{"formula": "chalcopyrite ZnGeP2", "case": "temperature: 300", "xc": "Boltzmann equation in PBEsol", "average lattice thermal conductivity at 300 K from the Boltzmann transport equation (PBEsol) [W/m-K]": 40.63, "phonon thermal conductivity κ_ph in the direction where it is lowest, from the Boltzmann equation with the PBEsol functional at 300 K [W/m-K]": 40.57, "κ_L,max/κ_L,min at 300 K from the PBEsol phonon BTE": 1.00, "PBEsol-BTE average phonon linewidth normalized by frequency at 300 K [%]": 0.59, "coherence fraction κ_C/κ_L at 300 K (PBEsol, BTE) [%]": 0.56, "lab value": "thermal conductivity = 36 W/(m K) (chalcopyrite, single crystal)"}
{"formula": "cubic Al2 O1 Ti3", "sg": "P4132", "case": "temperature: 300", "xc": "Boltzmann equation in PBEsol", "remark": "without scattering by electrons; metallic, and in good metals electrons carry most of the heat; the lattice part leaves out scattering by electrons, so may be too high", "average lattice thermal conductivity at 300 K from the Boltzmann transport equation (PBEsol) [W/m-K]": 16.41, "phonon thermal conductivity κ_ph in the direction where it is lowest, from the Boltzmann equation with the PBEsol functional at 300 K [W/m-K]": 16.41, "κ_L,max/κ_L,min at 300 K from the PBEsol phonon BTE": 1.00}